Calculated properties

Within LDA (VWN), EuZnSe₂ (R3̄m) (remark: another spin order may be lower) is found to have a total spin moment of 6.97 μB per formula unit.
Within LDA, CaFeSn2 (Cmcm) is found to have a total spin moment of 0.00 μB per formula unit.
Within r2SCAN, Rb2BeO2 (Ibam) is found to have a total spin moment of 0.00 μB per formula unit.
Within PBE+D3(BJ), V₂Hf₂S₇Se (P3m1) (remark: another spin order may be lower) is found to have a total spin moment of 2.07 μB per formula unit.
Within PBE, Gd₂Co₆Ni₁₁ (R3̄m) is found to have a total spin moment of 0.24 μB per formula unit.
LaNdAsTe (P2₁/m) was studied in PBE (remark: 4f moments left out), where its total spin moment equals 0.00 μB per formula unit.
CdCrSi (C2) was studied in SCAN (remark: another spin order may be lower), where its total spin moment equals 1.53 μB per formula unit.
Within r2SCAN+rVV10, CuHg (Pm3̄m) is found to have a total spin moment of 0.00 μB per formula unit.
Within HSE06, MgBeO₂ (I4̄2d) is found to have a total spin moment of 0.00 μB per formula unit.
Within LDA, CoNiSi2 (Pmm2) is found to have a total spin moment of 0.00 μB per formula unit.
Within r2SCAN, Ti₃BeB₄C (Amm2) is found to have a total spin moment of 0.00 μB per formula unit.
Within r2SCAN, AgReO₄ (I4₁/a) is found to have a total spin moment of 0.00 μB per formula unit.